{"formula": "InSbS", "sg": "Cm, monoclinic", "xc": "r2SCAN+rVV10", "electron mass within layers [m_e]": 0.21, "electron density of states mass [m_e]": 0.41, "effective density of conduction states at 300 K [per cm³]": 6.5e+18, "distance to the next conduction band [eV]": 0.88, "hole mass [m_e]": 0.51, "hole mass within layers [m_e]": 1.1}
{"formula": "Mg2HfO4", "sg": "Fd-3m, cubic", "case": "for T = 300 K", "xc": "r2SCAN meta-GGA", "lattice thermal conductivity [W/(m K)]": 20, "isotopically pure lattice thermal conductivity [W/(m K)]": 20, "lattice thermal conductivity in 100 nm grains [W/(m K)]": 9.2, "lattice thermal diffusivity [mm²/s]": 7.2, "isochoric heat capacity [MJ/(m³ K)]": 2.74, "heat capacity weighted anharmonic linewidth percent of frequency": 1.5}